Computed values

Q: What does DFT (r2SCAN) give for Y3Mg3RhIrCu (P-6)?
A: The bulk modulus is 82 GPa.

Q: What does r2SCAN+rVV10 give for SbAs2Se6 (C2/c)?
A: The bulk modulus is 29 GPa.

Task: estimate the SevenNet-l3i5 (machine-learned potential) result for Ti4Ag (I4/mmm).
Answer: bulk modulus 107 GPa

Q: What does HISS give for MgY2ScO (P4/mmm) (remark: doubtful: it relaxed to a cell whose proportions differ from the given one's by over 8%)?
A: The bulk modulus is 70 GPa.

Task: estimate the DFT (PBEsol) result for Ta2Au2C (R-3m).
Answer: bulk modulus 211 GPa

Task: estimate the DFT (PBEsol) result for SnPb2SiO8 (Cmmm).
Answer: bulk modulus 176 GPa

Q: What does DFT (r2SCAN) give for KMgB4 (P6/mmm)?
A: The bulk modulus is 108 GPa.

Task: estimate the r2SCAN+rVV10 result for BaAg2GeTe3Se (P1).
Answer: bulk modulus 29 GPa

Q: What does r2SCAN+rVV10 give for CsYCdSe3 (Cmcm)?
A: The bulk modulus is 27 GPa.

Q: What does DFT (r2SCAN) give for La3Zn2 (I4/mmm)?
A: The bulk modulus is 38 GPa.

Q: What does DFT (PBEsol) give for MgSc2Pt2 (P4/mbm)?
A: The bulk modulus is 116 GPa.

Q: What does DFT (r2SCAN) give for RuIr3O8 (Immm)?
A: The bulk modulus is 289 GPa.

Task: estimate the DFT (PBEsol) result for CaPbTe2 (P4/mmm).
Answer: bulk modulus 43 GPa

Q: What does DFT (r2SCAN) give for CrCo2Ni6 (Fmmm)?
A: The bulk modulus is 198 GPa.

Q: What does DFT (r2SCAN) give for trigonal TbH3?
A: The bulk modulus is 83 GPa.

Task: estimate the DFT (r2SCAN) result for Bi4Cu3V2O14 (P-1).
Answer: bulk modulus 60 GPa

Q: What does DFT (r2SCAN) give for Ta4V2C3As3 (C2/c)?
A: The bulk modulus is 212 GPa.

Task: estimate the SG4 result for CdSiCl6 (R-3).
Answer: bulk modulus 28 GPa

Task: estimate the r2SCAN+rVV10 result for LaYIn2Se4 (P2/m).
Answer: bulk modulus 40 GPa

Q: What does PET-OMAD-S (machine-learned potential) give for YZrN2 (R-3m)?
A: The bulk modulus is 191 GPa.

Q: What does DFT (r2SCAN) give for Ni2Cu (I4/mmm)?
A: The bulk modulus is 198 GPa.

Task: estimate the DFT (r2SCAN) result for YMg3Ni (P21/m).
Answer: bulk modulus 52 GPa

Q: What does PET-OMAD-S (machine-learned potential) give for NaLaLi2Cl6 (R3)?
A: The bulk modulus is 26 GPa.

Q: What does Stillinger-Weber (force field) give for CdZn2SeTe2 (C222) (remark: doubtful: it relaxed to a cell whose proportions differ from the given one's by over 8%)?
A: The bulk modulus is 65 GPa.